Simulation summary

ICl₃ in P-1, triclinic; PBEsol+D3; unit cell volume: 209.5 Å³; number of atoms in the cell: 8
C₅H₉F₄Hg₂NO₂ in P1, triclinic; HSE06+D3; unit cell volume: 486.2 Å³; number of atoms in the cell: 46
BeRb₃F₅ in P-43m, cubic; PBE; unit cell volume (Z = 1): 183.0 Å³
Zr₃HfS₈ in R-3m, rhombohedral; LDA; unit cell volume (hexagonal axes): 777.6 Å³; number of formula units Z: 3; volume per atom: 21.60 Å³
Rb3AuIn8 in I-4m2; r²SCAN+rVV10; unit cell volume: 776.9 Å³; number of formula units Z: 2; volume per atom: 32.37 Å³
Sn₃CdCs₂Se₈ in P2₁2₁2₁, orthorhombic; r²SCAN+rVV10; unit cell volume: 1872 Å³; number of atoms in the cell: 56
RbSbRu₂O₆ in P4/mmm, tetragonal; PBE; unit cell volume (Z = 1): 123.9 Å³
SrAl2C2 in P-3m1; r2SCAN; unit cell volume (5 atoms): 70.63 Å³; volume per atom: 14.13 Å³
cryolite-type CrNa₃F₆; PBE+U; unit cell volume (Z = 2): 260.2 Å³; volume per atom: 13.01 Å³
Zr₂ScSi in I-4m2, tetragonal; HSE06; unit cell volume (8 atoms): 160.5 Å³; volume per atom: 20.06 Å³
TaLiOF₄ in C2/m, monoclinic; r²SCAN+rVV10; unit cell volume: 178.5 Å³; number of formula units Z: 2
In₄Pt₄Co₄Zr₃Hf in P-43m, cubic; PBEsol; unit cell volume: 262.9 Å³; number of formula units Z: 1; volume per atom: 16.43 Å³
SbNi₂AlO₆ in R3, rhombohedral; PBE; unit cell volume (hexagonal axes, Z = 3): 307.3 Å³
ReMgC₂ in P6₃/mmc, hexagonal; r2SCAN; unit cell volume (8 atoms): 83.44 Å³; volume per atom: 10.43 Å³
Al4NSb3 in I-42m; HSE06; unit cell volume (16 atoms): 363.9 Å³
CuAu-ordered AlGaN2 in P-4m2; SevenNet-0+D3(BJ) (machine-learned potential); unit cell volume: 43.80 Å³; number of formula units Z: 1; volume per atom: 10.95 Å³